Calculations on In2Ga2P3As (Cm) with r2SCAN yield a conventional cell volume (16 atoms) of 375.4 Å³.